Compound  Symmetry  Method  Electronic permittivity  Refractive index  Birefringence  Reflectance below the gap  Electronic polarisability [Å³ per formula unit]  lab value
švenekite (CaH4As2O8)  -  HSE06 hybrid DFT  2.66  1.63  0.060  0.057  13.9  -
inverse spinel Al2NiO4  Imma, no. 74  HSE06 hybrid DFT  3.36  1.83  0.008  0.086  6.84  Al2NiO4 (Fd-3m): refractive index 1.875 (at 589 nm)